FeCo$_{4}$Zn$_{2}$Sn [P4/mmm] | DFT (LDA) (remark: another spin order may be lower) | total spin moment: 4.77 μB per formula unit
V$_{3}$Mn$_{2}$Ni [P4/mmm] | DFT (r2SCAN) | total magnetic moment per formula unit: 1.82 μB
CoNi$_{3}$Ag$_{2}$ [P3m1] | DFT (PBEsol) (remark: another spin order may be lower) | net magnetic moment: 3.39 μB per formula unit
Eu$_{3}$Bi$_{2}$ [P$\bar{3}$m1] | PBEsol+D3(BJ)+U+SOC (remark: another spin order may be lower) | magnetic moment: 20.94 μB/formula unit
NaV$_{3}$O$_{7}$ [Pmmn] | DFT (r2SCAN) (remark: the magnetic order is undecided) | total spin moment: 2.00 μB per formula unit
ReGe$_{53}$ [F$\bar{4}$3m] | DFT (r2SCAN) | total magnetic moment: 0.94 μB per formula unit
BaCdIn$_{2}$Pb [I4mm] | DFT (r2SCAN) | magnetic moment: 0.00 μB per formula unit
KCu$_{2}$(SeO$_{4}$)$_{2}$(OH)$_{2}$ [C2/m] | DFT (r2SCAN) | magnetic moment: 0.00 μB per formula unit